Computed values

Compound; Space group; Method; Computed energy of the lowest optically active exciton (with E_g from G0W0) [eV]
Sc₄In₂O₉; P3̄c1; the Bethe-Salpeter equation (on r2SCAN's bands, from G0W0's gap); 5.64